* sodium orthosilicate (space group P-1): a calculation of effective masses (r2SCAN on HSE06's structure, without spin-orbit coupling) energy separation to the next band at the valence band maximum 0.10 eV